Simulation summary

Ca2Ag3InGe4 in P-4m2
functional: r2SCAN
energy above hull: 87 meV/atom
cohesive energy: 3.34 eV/atom
states at Fermi level: 0.25 per eV per atom
unenhanced Sommerfeld coefficient: 6.0 mJ/(mol K²)
density: 6.32 g/cm³

orthorhombic TaVGe in Pnma
functional: r2SCAN
energy above hull: 0.0 meV/atom
cohesive energy: 5.98 eV/atom
states at Fermi level: 0.38 per eV per atom
unenhanced Sommerfeld coefficient: 2.64 mJ/(mol K²)
density: 11.14 g/cm³
formation energy with spin-orbit coupling: -0.474 eV/atom

rhombohedral NiCo2RhO6 in R3
functional: r2SCAN+U
energy above hull: 90 meV/atom
states at Fermi level: 0.32 per eV per atom
unenhanced Sommerfeld coefficient: 7.6 mJ/(mol K²)
density: 6.47 g/cm³

orthorhombic Sc3AuN in Imma
functional: r2SCAN
energy above hull: 0.0 meV/atom
cohesive energy: 5.39 eV/atom
states at Fermi level: 0.73 per eV per atom
unenhanced Sommerfeld coefficient: 8.55 mJ/(mol K²)
density: 6.82 g/cm³
formation energy with spin-orbit coupling: -1.357 eV/atom

monoclinic Ti6Ir5Ge in C2/m
functional: r2SCAN
energy above hull: 50 meV/atom
cohesive energy: 6.50 eV/atom
states at Fermi level: 0.45 per eV per atom
unenhanced Sommerfeld coefficient: 12.7 mJ/(mol K²)
density: 12.23 g/cm³
formation energy with spin-orbit coupling: -0.859 eV/atom

rhombohedral Sc3TiNb3N8 in R-3m
functional: r2SCAN
energy above hull: 80 meV/atom
cohesive energy: 6.64 eV/atom
states at Fermi level: 0.23 per eV per atom
unenhanced Sommerfeld coefficient: 8.2 mJ/(mol K²)
density: 5.65 g/cm³

PdPt9In2 in P4/mmm
functional: r2SCAN
energy above hull: 11 meV/atom
cohesive energy: 5.29 eV/atom
states at Fermi level: 0.99 per eV per atom
unenhanced Sommerfeld coefficient: 28.0 mJ/(mol K²)
density: 18.27 g/cm³
formation energy with spin-orbit coupling: -0.269 eV/atom

orthorhombic Sc2SnP in Cmcm
functional: r2SCAN
energy above hull: 77 meV/atom
cohesive energy: 4.79 eV/atom
states at Fermi level: 0.38 per eV per atom
unenhanced Sommerfeld coefficient: 3.60 mJ/(mol K²)
density: 4.63 g/cm³
formation energy with spin-orbit coupling: -1.118 eV/atom

orthorhombic NpRhIr2B2 in Cmmm
functional: r2SCAN
energy above hull: 0.0 meV/atom
cohesive energy: 6.75 eV/atom
states at Fermi level: 0.41 per eV per atom
unenhanced Sommerfeld coefficient: 5.82 mJ/(mol K²)
density: 15.36 g/cm³
formation energy with spin-orbit coupling: -0.655 eV/atom

monoclinic Ta2Al3 in C2/m
functional: r2SCAN
energy above hull: 74 meV/atom
cohesive energy: 5.61 eV/atom
states at Fermi level: 0.39 per eV per atom
unenhanced Sommerfeld coefficient: 4.55 mJ/(mol K²)
density: 8.96 g/cm³
formation energy with spin-orbit coupling: -0.274 eV/atom
expt.: Ta2Al3 (phase not stated): formation enthalpy -94.6 kJ/mol (298 K, Knudsen effusion mass spectrometry)

BaAg3 in Pnma
functional: r2SCAN
energy above hull: 27 meV/atom
cohesive energy: 2.86 eV/atom
states at Fermi level: 0.34 per eV per atom
unenhanced Sommerfeld coefficient: 3.20 mJ/(mol K²)
density: 7.52 g/cm³

orthorhombic CoPd2 in Pnma
functional: r2SCAN
energy above hull: 33 meV/atom
cohesive energy: 4.30 eV/atom
states at Fermi level: 0.60 per eV per atom
unenhanced Sommerfeld coefficient: 4.26 mJ/(mol K²)
density: 10.78 g/cm³

Mg3Au2Al in Ibam
functional: r2SCAN
energy above hull: 75 meV/atom
cohesive energy: 3.04 eV/atom
states at Fermi level: 0.32 per eV per atom
unenhanced Sommerfeld coefficient: 4.56 mJ/(mol K²)
density: 7.16 g/cm³
formation energy with spin-orbit coupling: -0.464 eV/atom

tetragonal ZnIn4 in I4/m
functional: r2SCAN
energy above hull: 83 meV/atom
cohesive energy: 2.14 eV/atom
states at Fermi level: 0.41 per eV per atom
unenhanced Sommerfeld coefficient: 4.80 mJ/(mol K²)
density: 7.27 g/cm³

tetragonal HoFe2Ge2 in I4/mmm
functional: r2SCAN
energy above hull: 0.0 meV/atom
states at Fermi level: 0.31 per eV per atom
unenhanced Sommerfeld coefficient: 3.70 mJ/(mol K²)
density: 8.49 g/cm³
net moment without 4f moments: 5.27 μB per formula unit

rhombohedral Ca4Ag2Sn in R-3m
functional: r2SCAN
energy above hull: 105 meV/atom
cohesive energy: 2.87 eV/atom
states at Fermi level: 0.28 per eV per atom
unenhanced Sommerfeld coefficient: 4.55 mJ/(mol K²)
density: 4.06 g/cm³
formation energy with spin-orbit coupling: -0.399 eV/atom